Simulation summary

[r2SCAN+rVV10] Ba₂Bi₂Mn₂O in P6₃/mmc: unit-cell volume = 396.6 Å³, number of atoms in the cell = 14, volume per atom = 28.33 Å³
[DFT-r2SCAN] LTT CoLa₂O₄: conventional cell volume (28 atoms) = 386.4 Å³
[MACE-MPA-0 (machine-learned potential)] Pt₃Ta₂Ti₃ in Cmmm: unit-cell volume = 259.2 Å³, number of formula units Z = 2
[DFT-PBEsol] Be₄OSe₃ in P-43m: conventional cell volume = 111.0 Å³, number of formula units Z = 1
[DFT-PBEsol] Pd₃Zn in P6₃/mmc: unit cell volume (Z = 2) = 114.0 Å³, volume per atom = 14.26 Å³
[DFT-r2SCAN] BiNi₆PbPt₂₄ in P4/mmm: unit-cell volume (Z = 1) = 486.1 Å³
[TM] C₂KPtRb in P3m1: conventional cell volume (Z = 1) = 122.8 Å³
[MACE-MPA-0 (machine-learned potential)] Au₂CdPtZn₄ in R-3m: cell volume (hexagonal axes) = 390.6 Å³, number of formula units Z = 3
[DFT-r2SCAN] stannite CuGaS₄Zn₂: unit cell volume (Z = 2) = 305.1 Å³, volume per atom = 19.07 Å³
[SevenNet-l3i5 (machine-learned potential)] rubidium nickel chloride in P6₃/mmc: unit-cell volume (10 atoms) = 258.2 Å³
[r2SCAN+rVV10] SrSn3O2F10 in C2/m: unit cell volume = 450.6 Å³, number of atoms in the cell = 32
[r2SCAN+U+rVV10] F₆H₆LiO₂Ti in C2/m: volume of the unit cell = 296.0 Å³, number of formula units Z = 2
[r2SCAN+rVV10] CuNi₂Zr in I-4m2: cell volume = 104.9 Å³, number of atoms in the cell = 8
[PBEsol+D3(BJ)] CdMg₃Te₄ in Pmm2: cell volume (8 atoms) = 258.5 Å³
[DFT-PBE] AgF₄ in R-3m: unit cell volume (hexagonal axes, 45 atoms) = 860.4 Å³, volume per atom = 19.12 Å³
[r2SCAN+rVV10] Al₄S₈Si in F-43m: unit cell volume (Z = 4) = 939.6 Å³